Computed values

- AgSbTe₂ (silver antimony telluride) (R3̄m, No. 166): PET-MAD-S 1.6 (machine-learned potential) conventional cell volume (hexagonal axes) 342.1 Å³, number of formula units Z 3
- cesium platinum germanide CsPt₂Ge (R3̄m, No. 166): PBE conventional cell volume (hexagonal axes, 12 atoms) 335.8 Å³
- GaNCl (C2/m): r2SCAN+rVV10 (remark: doubtful) conventional cell volume (Z = 4) 306.8 Å³
- Ge₂Ga₂Se₅ (P3̄m1, No. 164): rev-vdW-DF2 conventional cell volume (9 atoms) 198.8 Å³
- titanium silicide Ti₃Si (P4₂/n, No. 86): PBEsol conventional cell volume 506.9 Å³, number of formula units Z 8
- CaRe2O8 (P4/nnc): r2SCAN conventional cell volume (Z = 2) 395.3 Å³
- Zn3V2O8 (P-1): LDA conventional cell volume 153.7 Å³, number of formula units Z 1
- YPtSb (F-43m): optB86b-vdW conventional cell volume 284.3 Å³, number of formula units Z 4
- ScCaCF (I4₁/a, No. 88): r2SCAN conventional cell volume (64 atoms) 959.4 Å³
- cesium antimonide Cs₃Sb₄ (Cmcm, No. 63): r2SCAN conventional cell volume 1382 Å³, number of formula units Z 4, volume per atom 49.36 Å³
- palladium arsenide PdAs (Fm3̄m, No. 225): PBEsol conventional cell volume (Z = 4) 136.6 Å³, volume per atom 17.07 Å³
- Sr2OTe (P4/nmm): r2SCAN+rVV10 conventional cell volume (8 atoms) 214.5 Å³
- In₄SeS (Amm2, No. 38): HSE06 conventional cell volume 312.9 Å³, number of atoms in the cell 12
- magnesium aluminum nitride Mg₃Al₂N₄ (C2/c, No. 15): HSE06 conventional cell volume 386.6 Å³, number of formula units Z 4
- Ba₂OS (R3̄m, No. 166): PBEsol conventional cell volume (hexagonal axes, Z = 3) 310.3 Å³
- cesium silver cobalt chloride Cs₂AgCoCl₆ (P3̄m1, No. 164): PBEsol conventional cell volume 278.0 Å³, number of formula units Z 1
- La₆Ge₂SiSe₃ (C2/m, No. 12): r2SCAN+rVV10 conventional cell volume (24 atoms) 713.0 Å³, volume per atom 29.71 Å³
- Al₁₂Ba₈LiAsO₂₄ (P4̄3m, No. 215): r2SCANh conventional cell volume (46 atoms) 891.0 Å³, volume per atom 19.37 Å³
- Li4OBr2 (I4/mmm): PET-OMat-S (machine-learned potential) conventional cell volume (Z = 2) 215.1 Å³, volume per atom 15.37 Å³
- AgH₄WNTe₄ (I4̄, No. 82): LDA conventional cell volume (22 atoms) 434.2 Å³
- GeSi₄ (R3m, No. 160): Tersoff (force field) conventional cell volume (hexagonal axes) 615.5 Å³, number of formula units Z 6
- AgAlSiTe4 (I-4): HSE06 conventional cell volume (14 atoms) 435.5 Å³
- titanium iron cobalt silicide Ti₂FeCoSi (Cm, No. 8): r2SCAN conventional cell volume (110 atoms) 1450 Å³
- mercury zinc telluride HgZnTe₂ (R3̄m, No. 166): PET-OMat-S (machine-learned potential) conventional cell volume (hexagonal axes) 321.9 Å³, number of formula units Z 3
- cesium indium antimonide Cs₃InSb₂ (Ibam, No. 72): r2SCAN+rVV10 conventional cell volume 1108 Å³, number of formula units Z 4
- hafnium zirconium nitride HfZrN₂ (P4/mmm, No. 123): LDA conventional cell volume (4 atoms) 45.43 Å³
- In2AlGaN3As (Amm2): LAK (remark: doubtful: the cell isn't fully relaxed) conventional cell volume (Z = 2) 263.9 Å³
- zircon (ZrSiO₄): r2SCAN+rVV10 conventional cell volume 261.1 Å³, number of formula units Z 4, volume per atom 10.88 Å³
- tungsten iron boride W₂FeB₂ (P4/mbm, No. 127): PBEsol conventional cell volume 102.7 Å³, number of formula units Z 2
- LuTlTeSe (R3m, No. 160): r2SCAN+rVV10 conventional cell volume (hexagonal axes, 12 atoms) 363.7 Å³, volume per atom 30.31 Å³
- mercury lead selenide HgPbSe₂ (P4̄m2, No. 115): PBEsol conventional cell volume (4 atoms) 134.6 Å³, volume per atom 33.65 Å³
- AlB2-type ScB2 (P6/mmm): PBE conventional cell volume 30.20 Å³, number of formula units Z 1, volume per atom 10.07 Å³